| formula | symmetry | system | method | remark | result |
|---|---|---|---|---|---|
| BaAuAlGe2 | I4mm | - | r2SCAN | - | width of the hyperbolic region 0.00 eV; absorptive part ε$_{2}$ of the interband dielectric function averaged from 800 to 2500 nm 27 |
| Cs$_{3}$CoO$_{3}$ | Cmcm | - | r2SCAN+U+rVV10 | - | maximum sphere-projected spin moment 2.65 μB |
| La$_{2}$VIr$_{3}$P$_{4}$ | P-4m2 | - | r2SCAN | - | mean Bader basin volume V$_{Bader}$ of La 19.6 Å^3; mean Bader basin volume V$_{Bader}$ of V 11.5 Å^3; mean Bader basin volume V$_{Bader}$ of Ir 19.6 Å^3; mean Bader basin volume V$_{Bader}$ of P 16.0 Å^3 |
| Zr$_{4}$ZnC$_{2}$Sb | P-6m2 | - | r2SCAN | - | D(E$_{F}$) with spin-orbit interaction 0.51 per eV per atom |
| UHg$_{2}$ | P6/mmm | (0001) biaxial strain, ε = +1.2% | LDA | - | mean density of states in a window of roughly ±0.2 eV centred on E$_{F}$ 1.839 states/eV per atom; average v$_{F}$ 1.759 10⁵ m/s; degree of spin polarisation around E$_{F}$ 60.74 %; maximum local spin moment 2.484 μB |
| LaMn$_{2}$Si$_{2}$N | Cmmm | -1% uniaxial strain parallel to [100] | PBEsol | - | magnetic moment per atom 0.0 μB/atom |
| lithium orthoantimonate | P2/c | substitutional nickel impurity at the lithium site ($\mathrm{Ni_{Li}}$), on the 2e position, fractional coordinates 0, 0.65, 0.25 | r2SCAN with HSE06 band edges | further charges may be stable | ZPL energy for electron capture by the +2 charge state 3.83 eV; relaxation energy E$_{rel}$ (electron capture, initial charge +2) 1.30 eV; average phonon energy for electron capture in charge state +2 69 meV; lower bound on the Huang–Rhys factor S for electron capture in charge state +2 18.8; classical barrier for nonradiative electron capture in the +2 charge state 1.23 eV; emission maximum assuming radiative electron capture by a center of charge +2 2.53 eV |
| lead antimonate | Ima2 | - | HSE06 | - | computed minimum vertical gap between the valence and conduction bands 3.35 eV; computed band gap including spin-orbit coupling 3.12 eV; computed spin-orbit-corrected direct band-gap energy 3.33 eV |
| 4H-aluminum nitride | - | substitutional gadolinium impurity at the aluminum site ($\mathrm{Gd_{Al}}$), crystallographic site 2a located at 0, 0, 0 | r2SCAN with HSE06 band edges | - | ZPL energy for electron capture by the +1 charge state 4.66 eV; relaxation energy E$_{rel}$ (electron capture, initial charge +1) 0.67 eV; average phonon energy for electron capture in charge state +1 75 meV; lower bound on the Huang–Rhys factor S for electron capture in charge state +1 9.0; classical barrier for nonradiative electron capture in the +1 charge state 5.90 eV; emission maximum assuming radiative electron capture by a center of charge +1 3.98 eV |
| Co$_{4}$NiRhIr$_{2}$ | P4/mmm | - | r2SCAN | - | real permittivity ε′ at 633 nm -12; ε$_{2}$ at 633 nm 27 |
| FePt$_{2}$Ni$_{2}$(11-20) surface | R3m | 9.3 Å thick layer | PBEsol | - | electron work function 4.8 eV |
| ScTiB$_{4}$ | P6/mmm | - | r2SCAN | - | PDOS(E$_{F}$) of scandium 3d orbitals per eV per atom of Sc 0.51; PDOS(E$_{F}$) of titanium 3d orbitals per eV per atom of Ti 0.57; PDOS(E$_{F}$) of boron 2p orbitals per eV per atom of B 0.076 |